Computed values

## Sr3Pt2Ga9 (Immm)
r2SCAN meta-GGA results
width of the hyperbolic frequency range: 0.00 eV
mean imaginary part of the interband dielectric function from 800 to 2500 nm: 42

## orthorhombic HfAuZn₂ (Cmcm)
r2SCAN meta-GGA results
width of the hyperbolic frequency range: 0.00 eV
mean imaginary part of the interband dielectric function from 800 to 2500 nm: 31

## orthorhombic Y₃Pd₃Al (Cmcm)
r2SCAN meta-GGA results
width of the hyperbolic frequency range: 0.00 eV
mean imaginary part of the interband dielectric function from 800 to 2500 nm: 50

## rhombohedral Ni₃AuGe₆ (R3̄m)
r2SCAN meta-GGA results
width of the hyperbolic frequency range: 0.00 eV
mean imaginary part of the interband dielectric function from 800 to 2500 nm: 38

## monoclinic Th₂CoAu (P2₁/m)
r2SCAN meta-GGA results
width of the hyperbolic frequency range: 0.00 eV
mean imaginary part of the interband dielectric function from 800 to 2500 nm: 49

## monoclinic Ca₄Ni₂RhC₅ (C2/m)
r2SCAN meta-GGA results
width of the hyperbolic frequency range: 0.19 eV
mean imaginary part of the interband dielectric function from 800 to 2500 nm: 9.0

## hexagonal Ca₄RhCuZn₂ (P6̄m2)
r²SCAN+rVV10 results
width of the hyperbolic frequency range: 0.00 eV
mean imaginary part of the interband dielectric function from 800 to 2500 nm: 21

## Rh5PdSn3 (P63/mcm)
r2SCAN meta-GGA results
width of the hyperbolic frequency range: 0.00 eV
mean imaginary part of the interband dielectric function from 800 to 2500 nm: 37

## rhombohedral CaCuF₆ (R3̄m)
r2SCAN meta-GGA results
width of the hyperbolic frequency range: 0.11 eV
mean imaginary part of the interband dielectric function from 800 to 2500 nm: 1.7

## Ca2NiSn3 (Cm)
r2SCAN meta-GGA results
width of the hyperbolic frequency range: 0.00 eV
mean imaginary part of the interband dielectric function from 800 to 2500 nm: 35

## V2W2Mo3 (C2/m)
r2SCAN meta-GGA results
width of the hyperbolic frequency range: 0.00 eV
mean imaginary part of the interband dielectric function from 800 to 2500 nm: 40

## tetragonal V₅RuGa₂ (P4̄m2)
r2SCAN meta-GGA results
width of the hyperbolic frequency range: 0.00 eV
mean imaginary part of the interband dielectric function from 800 to 2500 nm: 60

## YSc2Ag3 (P4/mmm)
r2SCAN meta-GGA results
width of the hyperbolic frequency range: 0.00 eV
mean imaginary part of the interband dielectric function from 800 to 2500 nm: 25

## rhombohedral La₃Pd₂Au (R3̄c)
r2SCAN meta-GGA results
width of the hyperbolic frequency range: 0.00 eV
mean imaginary part of the interband dielectric function from 800 to 2500 nm: 35

## Mg2In5Bi5 (C2/m)
r²SCAN+rVV10 results
width of the hyperbolic frequency range: 0.00 eV
mean imaginary part of the interband dielectric function from 800 to 2500 nm: 55

## tetragonal Zr₄RhCu (I422)
r2SCAN meta-GGA results
width of the hyperbolic frequency range: 0.00 eV
mean imaginary part of the interband dielectric function from 800 to 2500 nm: 65

## Ba2Rh3AuSn4 (P-4m2)
r2SCAN meta-GGA results
width of the hyperbolic frequency range: 0.00 eV
mean imaginary part of the interband dielectric function from 800 to 2500 nm: 35

## rhombohedral BaRhInSn (R3m)
r2SCAN meta-GGA results
width of the hyperbolic frequency range: 0.00 eV
mean imaginary part of the interband dielectric function from 800 to 2500 nm: 21

## hexagonal Mg₂IrGa (P6₃/mmc)
r2SCAN meta-GGA results
width of the hyperbolic frequency range: 0.00 eV
mean imaginary part of the interband dielectric function from 800 to 2500 nm: 23

## hexagonal TbNiZn (P6̄2m)
r2SCAN meta-GGA results
width of the hyperbolic frequency range: 0.00 eV
mean imaginary part of the interband dielectric function from 800 to 2500 nm: 44

## tetragonal Ca₂Rh₄SnGe₃ (P4̄m2)
r2SCAN meta-GGA results
width of the hyperbolic frequency range: 0.00 eV
mean imaginary part of the interband dielectric function from 800 to 2500 nm: 42

## rhombohedral Ba₂Mg₁₅Zn₂ (R3̄m)
r2SCAN meta-GGA results
width of the hyperbolic frequency range: 0.00 eV
mean imaginary part of the interband dielectric function from 800 to 2500 nm: 54

## Fe3Ni2 (R-3m)
r2SCAN meta-GGA results
width of the hyperbolic frequency range: 0.00 eV
mean imaginary part of the interband dielectric function from 800 to 2500 nm: 22

## orthorhombic La₂CuGa (Pmmn)
r2SCAN meta-GGA results
width of the hyperbolic frequency range: 0.00 eV
mean imaginary part of the interband dielectric function from 800 to 2500 nm: 43

## Y2ScMg6 (P6/mmm)
r2SCAN meta-GGA results
width of the hyperbolic frequency range: 0.00 eV
mean imaginary part of the interband dielectric function from 800 to 2500 nm: 37

## CaAgGa3 (Cmcm)
r2SCAN meta-GGA results
width of the hyperbolic frequency range: 0.00 eV
mean imaginary part of the interband dielectric function from 800 to 2500 nm: 38

## monoclinic Bi₃AsSe₂ (C2/c)
r²SCAN+rVV10 results
width of the hyperbolic frequency range: 0.00 eV
mean imaginary part of the interband dielectric function from 800 to 2500 nm: 36

## trigonal ZrPt₃Zn₂ (P3̄m1)
r2SCAN meta-GGA results
width of the hyperbolic frequency range: 0.00 eV
mean imaginary part of the interband dielectric function from 800 to 2500 nm: 42

## Ba4Au3Ga (Pmm2)
r2SCAN meta-GGA results
width of the hyperbolic frequency range: 0.00 eV
mean imaginary part of the interband dielectric function from 800 to 2500 nm: 27

## rhombohedral Sb (R3̄m)
r²SCAN+rVV10 results
width of the hyperbolic frequency range: 0.00 eV
mean imaginary part of the interband dielectric function from 800 to 2500 nm: 68

## tetragonal Zr₁₂TaIn₃ (P4/mmm)
r2SCAN meta-GGA results
width of the hyperbolic frequency range: 0.00 eV
mean imaginary part of the interband dielectric function from 800 to 2500 nm: 53

## SrRh2Sn2 (P4/nmm)
r2SCAN meta-GGA results
width of the hyperbolic frequency range: 0.00 eV
mean imaginary part of the interband dielectric function from 800 to 2500 nm: 43